| compound | symmetry | system | functional | result |
|---|---|---|---|---|
| hexagonal In4LaPt4 | P63/mmc, #194 | - | DFT (r2SCAN) | intensity reflection coefficient at 450 nm 48 %; intensity reflection coefficient at 550 nm 50 %; intensity reflection coefficient at 633 nm 55 %; intensity reflection coefficient at 650 nm 57 % |
| monoclinic Ba2O6PaRb3 | C2/m, #12 | - | DFT (r2SCAN) | hull distance 0.0 meV per atom; cohesive energy 5.20 eV/atom; theoretical density 5.74 g/cc; energy of formation including the spin-orbit interaction -2.735 eV/atom |
| rhombohedral AlMg2O6V | R3, #146 | - | DFT (r2SCAN) | NN V–O separation 1.78 Å; NN Al–O separation 1.81 Å; NN Mg–O separation 1.99 Å |
| CsRb2AgF4 | Cmcm | - | DFT (r2SCAN) | electron band mass 0.62 m_e |
| orthorhombic Al3Sr3Zn8 | Immm, #71 | - | DFT (r2SCAN) | Sr 4d contribution to N(E_F) in states per eV per Sr atom 0.79; Zn 3d contribution to N(E_F) in states per eV per Zn atom 0.009; Al 3p contribution to N(E_F) in states per eV per Al atom 0.39 |
| monoclinic Ba8In2Pt | C2/m, #12 | - | DFT (r2SCAN) | 5p-projected electron count per In site in the occupied bands 3.6; centre of gravity of the occupied In 5p states with respect to the Fermi energy -0.81 eV |
| monoclinic C10H9N3O2 | P21, #4 | - | r²SCAN+rVV10 shifted to the HSE06 gap | direct-transition absorption onset at α = 1 × 10⁴ cm⁻¹ 4.68 eV; theoretical absorption onset relative to the band gap 0.00 eV; direct-transition absorption onset at α = 10 × 10⁴ cm⁻¹ 4.76 eV; α_dir(589 nm) 0.00 per μm; ideal solar cell efficiency for a 0.5 μm thick absorber with direct absorption only 0.0 % |
| MgAu4As2 | P42/mnm | on the lattice of MgAu4P2 | DFT (r2SCAN) | density of states N(E) averaged over approximately E_F ± 0.4 eV 0.180 states/eV per atom |
| Bi2InCrO6 | P21/c | - | r²SCAN+U shifted to the HSE06 gap | direct-transition absorption onset at α = 1 × 10⁴ cm⁻¹ 3.32 eV; theoretical absorption onset relative to the band gap 0.51 eV; direct-transition absorption onset at α = 10 × 10⁴ cm⁻¹ 4.19 eV; α_dir(589 nm) 0.00 per μm; ideal solar cell efficiency for a 0.5 μm thick absorber with direct absorption only 2.5 % |
| monoclinic Co4FeZn | C2/m, #12 | - | DFT (r2SCAN) | density of states N(E) averaged over approximately E_F ± 0.2 eV 0.550 states/eV per atom; spin polarization near E_F -45.72 %; largest local magnetic moment (spin contribution) 2.822 μB |
| K2Li14Zr3O14 | Immm | - | DFT (r2SCAN) | mean Bader atomic volume of potassium 20.4 Å3; mean Bader atomic volume of lithium 2.9 Å3; mean Bader atomic volume of zirconium 10.1 Å3; mean Bader atomic volume of oxygen 17.1 Å3 |
| orthorhombic Br2CdCl2K2 | Ama2, #40 | - | r²SCAN+rVV10 | theoretical electronic band gap 4.21 eV |
| P63mc ZnS(10-10) [4H polytype] covered by P2/c GdTaO4(11-1) | - | - | r²SCAN+rVV10 | W_sep 0.781 J/m^2; minimum interfacial distance 1.94 Å; interface dipole Δ -0.750 eV |
| tetragonal MnPt3 | I4/mmm, #139 | - | DFT (r2SCAN) | bulk modulus B_0 219 GPa |
| Cs5TcO4Cl2 | Amm2 | - | r²SCAN+rVV10 | separation of the two highest valence bands in the VBM spin channel 0.04 eV |
| K3Bi2InS6 | C2/m | - | r²SCAN+rVV10 | theoretical minimum direct energy gap 2.16 eV; theoretical band gap in the presence of spin-orbit coupling 1.60 eV |